Calculations on CaMgCu [P4/nmm] with r2SCAN+D3(BJ) yield a volume of the unit cell of 134.7 Å³ and a number of formula units Z of 2. With DFT (PBEsol), we obtain for TiSiTe [P4/nmm] a unit-cell volume of 110.4 Å³ and a number of formula units Z of 2. With DFT (PBEsol), we obtain for CaMgTaN$_{3}$ [P2$_{1}$/m] a cell volume V of 139.8 Å³ and a number of atoms in the cell of 12. Calculations on Ni3Fe [P4/nmm] with PET-OMat-S (machine-learned potential) yield a unit cell volume of 87.89 Å³ and a number of atoms in the cell of 8. Calculations on In2Ga4As3P3 [Cm] with SevenNet-l3i5 (machine-learned potential) yield a volume of the unit cell (24 atoms) of 576.5 Å³. With DFT (PBEsol), we obtain for SnSiO4 [P2] a unit-cell volume of 312.8 Å³, a number of atoms in the cell of 18 and a volume per atom of 17.38 Å³. With r2SCAN+U, we obtain for LiMnVF$_{6}$ [P321] a unit cell volume of 304.8 Å³ and a number of formula units Z of 3. Calculations on Pb$_{2}$Cu(PO$_{4}$)$_{2}$ [C2/m] with r2SCAN+U yield a volume of the unit cell (26 atoms) of 383.0 Å³.